Hf$_3$Zr$_2$VN$_6$ in #156
functional: PBEsol+DMFT
linear specific heat coefficient γ: 24.22 mJ/(mol K²)

dizirconium silicide (Zr2Si) in #140
functional: r2SCAN meta-GGA
heat capacity C$_p$ at 300 K: 69.9 J/(mol K)
mass-specific heat capacity at 300 K: 0.332 kJ/(kg K)
molar electronic heat capacity C$_e$: 0.9 J/(mol K)